Calculated properties

[r2SCAN+rVV10] rhombohedral bismuth(III) telluride: energy above hull = 0.0 meV/atom, cohesive energy = 2.79 eV/atom, density = 7.59 g/cm³, formation energy with spin-orbit coupling = -0.193 eV/atom; vs experimental value: cohesive energy 2.34 eV per atom (heats of formation), density 7.856 g/cm³, formation enthalpy -77.4 kJ/mol (298 K)
[r²SCAN] intermetallic Sr6Mg2In (Fmmm): elastic constant (C11) = 36.2 GPa, elastic constant (C12) = 13.5 GPa, elastic constant (C13) = 4.5 GPa, elastic constant (C22) = 24.7 GPa, elastic constant (C23) = 13.6 GPa, elastic constant (C33) = 35.3 GPa
[r2SCAN+rVV10 with HSE06 band edges] MgPSe3/GaTe van der Waals heterostructure (remark: this method failed a lab check: barrier for holes): hole barrier from the lower sheet into the upper = 0.989 eV
[HSE06+D3] thiophosphoryl trifluoride (Pmn21): mean electron mass = 0.59 m_e